Calculated properties

O on N's site in w-BN (P63mc) (in the growth that favours it most) was studied in r2SCAN with HSE06 band edges, where its formation energy E_f of the defect with charge +1 for a Fermi level at the top of the valence band equals -1.36 eV, its formation energy E_f of the defect with charge 0 for a Fermi level at the top of the valence band equals 4.15 eV and its formation energy E_f of the defect with charge -1 for a Fermi level at the top of the valence band equals 9.22 eV. the Pt-Cu-Ag compound PtCu4Ag (P-1, No. 2) was studied in DFT (r2SCAN), where its calculated band gap Eg equals 0.00 eV.